r2SCAN, at 300 K with vibrations gives orthorhombic Co3 Er1 Si2 (Imma) a mean atomic volume at T = 300 K (r²SCAN, lattice vibrations included) of 13.21 Å³ per atom.
r2SCAN, at 300 K with vibrations gives orthorhombic Ba1 Mg1 O5 Tb2 (Immm) a mean atomic volume at T = 300 K (r²SCAN, lattice vibrations included) of 14.07 Å³ per atom.
r2SCAN+rVV10, at 300 K with vibrations predicts that tetragonal Pr1 Sb1 Te1 (P4/nmm) has a mean atomic volume at T = 300 K (r²SCAN, lattice vibrations included) of 30.59 Å³ per atom.
r2SCAN+rVV10, at 300 K with vibrations predicts that tetragonal Ag1 K1 Te1 (P4/nmm) has a mean atomic volume at T = 300 K (r²SCAN, lattice vibrations included) of 30.58 Å³ per atom.